Computed values

## Co2BiSbO6 (space group R-3), spins ferromagnetic
optB88-vdW results
calculated VBM–CBM gap: 0.00 eV

## W2SnS6 (space group P3m1)
r2SCAN results
remark: doubtful: the gap is so narrow that the bands may be crossed or inverted
calculated VBM–CBM gap: 0.06 eV

## K$_2$Zn$_2$Si$_8$O$_{19}$ (space group C2, monoclinic)
HSE06 results
calculated VBM–CBM gap: 6.21 eV

## SrRh$_2$As$_2$ (space group P3$_2$21, trigonal)
HSE12s results
remark: doubtful
calculated VBM–CBM gap: 0.27 eV